1. C₁₈H₁₆FNO₂ (P2₁): r2SCAN+rVV10 electron effective mass 18.00 m_e
2. Si(CN2)2 (Pn-3m), interstitial Ca: the study of a defect (r2SCAN, against HSE06's band edges) mid-gap defect formation energy in the most favourable chemical-potential limit 3.94 eV, interstitial formation energy at mid-gap (elemental reference) -0.16 eV
3. YIn₃AlN₅ (R3m): SevenNet-0 (machine-learned potential) mean atomic volume 15.6 Å³ per atom
4. V₃W₃Cr (P1̄): r2SCAN V 3d partial density of states at the Fermi level per eV per V atom 0.84, W 5d partial density of states at the Fermi level per eV per W atom 0.34, Cr 3d partial density of states at the Fermi level per eV per Cr atom 0.57
5. BiCuOSe (P4/nmm): HSE06 + SOC Seebeck coefficient along a at zero doping and T = 600 K -342 uV/K, Seebeck coefficient along a at zero doping and T = 900 K -261 uV/K, Seebeck coefficient Sc of the undoped material at 600 K -233 uV/K, Seebeck coefficient Sc of the undoped material at 900 K -179 uV/K
6. Y₇AuSe₅ (Cmcm): r2SCAN+rVV10 density of states at the Fermi energy including spin-orbit interaction 0.53 per eV per atom
7. C8H4CuN4NiS4 (P42/mmc): HSE06 magnitude of the largest Cu magnetic moment within atomic spheres 0.69 μB
8. Ta₇BiP (P4/nmm): r2SCAN+rVV10 formation energy from the elements -0.15 eV per atom
9. TlCd₃(CO₃)₄ (R32): r2SCAN formation energy from the elements -1.39 eV per atom
10. ordered CuIn₀.₇₅Al₀.₂₅Se₂ (P1): r2SCAN + SOC (remark: The undoped crystal's own electrons and holes change the coefficient by 10 μV/K or more up to 10¹⁹ per cm³ at 600 K and up to 10²⁰ at 900 K, and the second set's often at heavier doping and lower temperature too. Those values, of which some even have their sign reversed, hang on the gap, and on giving electrons and holes the same relaxation time. r2SCAN usually makes a gap too narrow. HSE06 gives these bands a gap of 1.01 eV) undoped electrical conductivity normalised by relaxation time τ (third principal axis, 300 K) 0.0046 ×10¹⁸ per Ω m s, undoped electrical conductivity normalised by relaxation time τ (third principal axis, 600 K) 0.23 ×10¹⁸ per Ω m s, undoped electrical conductivity normalised by relaxation time τ (third principal axis, 900 K) 0.98 ×10¹⁸ per Ω m s
11. LaMnSi₂ (Cmcm), Ga at infinite dilution: r2SCAN (remark: it replaces Si; with a chemical potential of -0.33 eV for the replaced atom) impurity solution energy relative to its pure element -0.51 eV
12. TiCuAuAl (F4̄3m): r2SCAN bare Drude plasma energy 4.38 eV, lowest-energy plasmon 14.57 eV, fraction of incident sunlight absorbed by an opaque specimen 51 %, luminous transmittance of a 10 nm thick film 39 %, mean ε2 over 800–2500 nm (interband only, no Drude term) 22